{"formula": "Sn2P2S6", "sg": "R-3", "case": "holes", "xc": "r²SCAN+SOC", "thermoelectric power at 900 K and a carrier density of 1e+18 cm⁻³ [uV/K]": 748, "thermoelectric power at 900 K and a carrier density of 1e+19 cm⁻³ [uV/K]": 550, "thermoelectric power at 900 K and a carrier density of 1e+20 cm⁻³ [uV/K]": 353, "thermoelectric power at 900 K and a carrier density of 1e+21 cm⁻³ [uV/K]": 163}
{"formula": "Ca4Bi2Te", "sg": "I-42d, tetragonal", "case": "valence-band holes", "xc": "r²SCAN+SOC", "remark": "The undoped crystal's own electrons and holes change the coefficient by 10 μV/K or more up to 10¹⁸ per cm³ at 900 K, and the second set's often at heavier doping and lower temperature too. Those values hang on the gap, and on giving electrons and holes the same relaxation time. r2SCAN usually makes a gap too narrow. HSE06 gives these bands a gap of 1.19 eV", "thermoelectric power at 900 K and a carrier density of 1e+18 cm⁻³ [uV/K]": 494, "thermoelectric power at 900 K and a carrier density of 1e+19 cm⁻³ [uV/K]": 338, "thermoelectric power at 900 K and a carrier density of 1e+20 cm⁻³ [uV/K]": 169, "thermoelectric power at 900 K and a carrier density of 1e+21 cm⁻³ [uV/K]": 51}
{"formula": "NaBH4", "sg": "P42/nmc", "case": "electrons", "xc": "r²SCAN+SOC", "thermoelectric power at 900 K and a carrier density of 1e+18 cm⁻³ [uV/K]": -700, "thermoelectric power at 900 K and a carrier density of 1e+19 cm⁻³ [uV/K]": -502, "thermoelectric power at 900 K and a carrier density of 1e+20 cm⁻³ [uV/K]": -311, "thermoelectric power at 900 K and a carrier density of 1e+21 cm⁻³ [uV/K]": -151}
{"formula": "Cs7Au5O2", "sg": "Immm", "case": "holes", "xc": "r²SCAN+SOC", "remark": "The undoped crystal's own electrons and holes change the coefficient by 10 μV/K or more up to 10¹⁹ per cm³ at 900 K, and the second set's often at heavier doping and lower temperature too. Those values, of which some even have their sign reversed, hang on the gap, and on giving electrons and holes the same relaxation time. r2SCAN usually makes a gap too narrow. HSE06 gives these bands a gap of 1.71 eV", "thermoelectric power at 900 K and a carrier density of 1e+18 cm⁻³ [uV/K]": -285, "thermoelectric power at 900 K and a carrier density of 1e+19 cm⁻³ [uV/K]": 447, "thermoelectric power at 900 K and a carrier density of 1e+20 cm⁻³ [uV/K]": 296, "thermoelectric power at 900 K and a carrier density of 1e+21 cm⁻³ [uV/K]": 89}
{"formula": "B", "sg": "Pnnm", "case": "holes", "xc": "r²SCAN+SOC", "thermoelectric power at 900 K and a carrier density of 1e+18 cm⁻³ [uV/K]": 734, "thermoelectric power at 900 K and a carrier density of 1e+19 cm⁻³ [uV/K]": 536, "thermoelectric power at 900 K and a carrier density of 1e+20 cm⁻³ [uV/K]": 341, "thermoelectric power at 900 K and a carrier density of 1e+21 cm⁻³ [uV/K]": 170}
{"formula": "Na2H4Te2O7", "sg": "P-1", "case": "holes", "xc": "HSE06+SOC", "thermoelectric power at 900 K and a carrier density of 1e+18 cm⁻³ [uV/K]": 794, "thermoelectric power at 900 K and a carrier density of 1e+19 cm⁻³ [uV/K]": 596, "thermoelectric power at 900 K and a carrier density of 1e+20 cm⁻³ [uV/K]": 397, "thermoelectric power at 900 K and a carrier density of 1e+21 cm⁻³ [uV/K]": 199}
{"formula": "RbGeIO6", "sg": "P312", "case": "electrons", "xc": "r²SCAN+SOC", "thermoelectric power at 900 K and a carrier density of 1e+18 cm⁻³ [uV/K]": -595, "thermoelectric power at 900 K and a carrier density of 1e+19 cm⁻³ [uV/K]": -398, "thermoelectric power at 900 K and a carrier density of 1e+20 cm⁻³ [uV/K]": -210, "thermoelectric power at 900 K and a carrier density of 1e+21 cm⁻³ [uV/K]": -68}
{"formula": "BaSe2S", "sg": "P-421m, tetragonal", "case": "valence-band holes", "xc": "r²SCAN+SOC", "remark": "The undoped crystal's own electrons and holes change the coefficient by 10 μV/K or more up to 10¹⁸ per cm³ at 900 K, and the second set's often at heavier doping and lower temperature too. Those values hang on the gap, and on giving electrons and holes the same relaxation time. r2SCAN usually makes a gap too narrow. HSE06 gives these bands a gap of 1.86 eV", "thermoelectric power at 900 K and a carrier density of 1e+18 cm⁻³ [uV/K]": 766, "thermoelectric power at 900 K and a carrier density of 1e+19 cm⁻³ [uV/K]": 615, "thermoelectric power at 900 K and a carrier density of 1e+20 cm⁻³ [uV/K]": 418, "thermoelectric power at 900 K and a carrier density of 1e+21 cm⁻³ [uV/K]": 224}
{"formula": "LaTiNbO6", "sg": "C2, monoclinic", "case": "valence-band holes", "xc": "r²SCAN+SOC", "thermoelectric power at 900 K and a carrier density of 1e+18 cm⁻³ [uV/K]": 850, "thermoelectric power at 900 K and a carrier density of 1e+19 cm⁻³ [uV/K]": 651, "thermoelectric power at 900 K and a carrier density of 1e+20 cm⁻³ [uV/K]": 453, "thermoelectric power at 900 K and a carrier density of 1e+21 cm⁻³ [uV/K]": 258}
{"formula": "La2Ag2Ti3O10", "sg": "I4/mmm", "case": "electrons", "xc": "HSE06+SOC", "thermoelectric power at 900 K and a carrier density of 1e+18 cm⁻³ [uV/K]": -566, "thermoelectric power at 900 K and a carrier density of 1e+19 cm⁻³ [uV/K]": -367, "thermoelectric power at 900 K and a carrier density of 1e+20 cm⁻³ [uV/K]": -174, "thermoelectric power at 900 K and a carrier density of 1e+21 cm⁻³ [uV/K]": -83}
{"formula": "Sc2Se2S", "sg": "C2/m, monoclinic", "case": "valence-band holes", "xc": "r²SCAN+SOC", "remark": "The undoped crystal's own electrons and holes change the coefficient by 10 μV/K or more up to 10¹⁸ per cm³ at 900 K, and the second set's often at heavier doping and lower temperature too. Those values hang on the gap, and on giving electrons and holes the same relaxation time. r2SCAN usually makes a gap too narrow. HSE06 gives these bands a gap of 1.41 eV", "thermoelectric power at 900 K and a carrier density of 1e+18 cm⁻³ [uV/K]": 436, "thermoelectric power at 900 K and a carrier density of 1e+19 cm⁻³ [uV/K]": 414, "thermoelectric power at 900 K and a carrier density of 1e+20 cm⁻³ [uV/K]": 229, "thermoelectric power at 900 K and a carrier density of 1e+21 cm⁻³ [uV/K]": 98}
{"formula": "ordered AgGaTe1.5Se0.5", "sg": "C2, monoclinic", "case": "valence-band holes", "xc": "r²SCAN+SOC", "remark": "The undoped crystal's own electrons and holes change the coefficient by 10 μV/K or more up to 10¹⁸ per cm³ at 900 K, and the second set's often at heavier doping and lower temperature too. Those values hang on the gap, and on giving electrons and holes the same relaxation time. r2SCAN usually makes a gap too narrow. HSE06 gives these bands a gap of 1.11 eV", "thermoelectric power at 900 K and a carrier density of 1e+18 cm⁻³ [uV/K]": 342, "thermoelectric power at 900 K and a carrier density of 1e+19 cm⁻³ [uV/K]": 418, "thermoelectric power at 900 K and a carrier density of 1e+20 cm⁻³ [uV/K]": 242, "thermoelectric power at 900 K and a carrier density of 1e+21 cm⁻³ [uV/K]": 101}
{"formula": "spinel ZnSc2Se4", "case": "valence-band holes", "xc": "r²SCAN+SOC", "remark": "The undoped crystal's own electrons and holes change the coefficient by 10 μV/K or more up to 10¹⁸ per cm³ at 600 K and up to 10¹⁹ at 900 K, and the second set's often at heavier doping and lower temperature too. Those values, of which some even have their sign reversed, hang on the gap, and on giving electrons and holes the same relaxation time. r2SCAN usually makes a gap too narrow. HSE06 gives these bands a gap of 0.85 eV", "thermoelectric power at 900 K and a carrier density of 1e+18 cm⁻³ [uV/K]": -38, "thermoelectric power at 900 K and a carrier density of 1e+19 cm⁻³ [uV/K]": 238, "thermoelectric power at 900 K and a carrier density of 1e+20 cm⁻³ [uV/K]": 238, "thermoelectric power at 900 K and a carrier density of 1e+21 cm⁻³ [uV/K]": 98}
{"formula": "Zn2GaPN4", "sg": "I-4, tetragonal", "case": "n-type carriers", "xc": "HSE06+SOC", "thermoelectric power at 900 K and a carrier density of 1e+18 cm⁻³ [uV/K]": -488, "thermoelectric power at 900 K and a carrier density of 1e+19 cm⁻³ [uV/K]": -293, "thermoelectric power at 900 K and a carrier density of 1e+20 cm⁻³ [uV/K]": -122}
{"formula": "As2Te2S", "sg": "R-3m, rhombohedral", "case": "valence-band holes", "xc": "HSE06+SOC", "thermoelectric power at 900 K and a carrier density of 1e+18 cm⁻³ [uV/K]": 364, "thermoelectric power at 900 K and a carrier density of 1e+19 cm⁻³ [uV/K]": 523, "thermoelectric power at 900 K and a carrier density of 1e+20 cm⁻³ [uV/K]": 334, "thermoelectric power at 900 K and a carrier density of 1e+21 cm⁻³ [uV/K]": 152}
{"formula": "Sr2FeH6", "sg": "Fm-3m, cubic", "case": "valence-band holes", "xc": "HSE06+SOC", "remark": "The holes are so heavy that they may hop rather than move in bands, which the calculation assumes", "thermoelectric power at 900 K and a carrier density of 1e+18 cm⁻³ [uV/K]": 992, "thermoelectric power at 900 K and a carrier density of 1e+19 cm⁻³ [uV/K]": 793, "thermoelectric power at 900 K and a carrier density of 1e+20 cm⁻³ [uV/K]": 595, "thermoelectric power at 900 K and a carrier density of 1e+21 cm⁻³ [uV/K]": 397}
{"formula": "La2BiO5", "sg": "P21/c, monoclinic", "case": "valence-band holes", "xc": "r²SCAN+SOC", "remark": "The undoped crystal's own electrons and holes change the coefficient by 10 μV/K or more up to 10²⁰ per cm³ at 300 K, up to 10²⁰ at 600 K and up to 10²¹ at 900 K, and the second set's often at heavier doping and lower temperature too. Those values, of which some even have their sign reversed, hang on the gap, and on giving electrons and holes the same relaxation time. r2SCAN usually makes a gap too narrow. HSE06 gives these bands a gap of 0.11 eV", "thermoelectric power at 900 K and a carrier density of 1e+18 cm⁻³ [uV/K]": -2, "thermoelectric power at 900 K and a carrier density of 1e+19 cm⁻³ [uV/K]": 0, "thermoelectric power at 900 K and a carrier density of 1e+20 cm⁻³ [uV/K]": 14, "thermoelectric power at 900 K and a carrier density of 1e+21 cm⁻³ [uV/K]": 64}
{"formula": "Sn3S4", "sg": "R-3m", "case": "electrons", "xc": "r²SCAN+SOC", "remark": "The undoped crystal's own electrons and holes change the coefficient by 10 μV/K or more up to 10²¹ per cm³ at 300 K, up to 10²¹ at 600 K and up to 10²¹ at 900 K, and the second set's often at heavier doping and lower temperature too. Those values, of which some even have their sign reversed, hang on the overlap, and on giving electrons and holes the same relaxation time. r2SCAN can close a real gap. HSE06 gives these bands no gap", "thermoelectric power at 900 K and a carrier density of 1e+18 cm⁻³ [uV/K]": 12, "thermoelectric power at 900 K and a carrier density of 1e+19 cm⁻³ [uV/K]": 12, "thermoelectric power at 900 K and a carrier density of 1e+20 cm⁻³ [uV/K]": 11, "thermoelectric power at 900 K and a carrier density of 1e+21 cm⁻³ [uV/K]": 1}
{"formula": "high tridymite (SiO2)", "case": "valence-band holes", "xc": "r²SCAN+SOC", "thermoelectric power at 900 K and a carrier density of 1e+18 cm⁻³ [uV/K]": 844, "thermoelectric power at 900 K and a carrier density of 1e+19 cm⁻³ [uV/K]": 646, "thermoelectric power at 900 K and a carrier density of 1e+20 cm⁻³ [uV/K]": 448, "thermoelectric power at 900 K and a carrier density of 1e+21 cm⁻³ [uV/K]": 248}
{"formula": "KPd2O3", "sg": "R-3m", "case": "holes", "xc": "HSE06+SOC", "thermoelectric power at 900 K and a carrier density of 1e+18 cm⁻³ [uV/K]": 731, "thermoelectric power at 900 K and a carrier density of 1e+19 cm⁻³ [uV/K]": 534, "thermoelectric power at 900 K and a carrier density of 1e+20 cm⁻³ [uV/K]": 338, "thermoelectric power at 900 K and a carrier density of 1e+21 cm⁻³ [uV/K]": 162}
{"formula": "ordered HgTe0.8Se0.2", "sg": "R3m, rhombohedral", "case": "valence-band holes", "xc": "r²SCAN+SOC", "remark": "The undoped crystal's own electrons and holes change the coefficient by 10 μV/K or more up to 10¹⁹ per cm³ at 300 K, up to 10²⁰ at 600 K and up to 10²⁰ at 900 K, and the second set's often at heavier doping and lower temperature too. Those values, of which some even have their sign reversed, hang on the overlap, and on giving electrons and holes the same relaxation time. r2SCAN can close a real gap. HSE06 gives these bands no gap", "thermoelectric power at 900 K and a carrier density of 1e+18 cm⁻³ [uV/K]": -18, "thermoelectric power at 900 K and a carrier density of 1e+19 cm⁻³ [uV/K]": 1, "thermoelectric power at 900 K and a carrier density of 1e+20 cm⁻³ [uV/K]": 120, "thermoelectric power at 900 K and a carrier density of 1e+21 cm⁻³ [uV/K]": 76}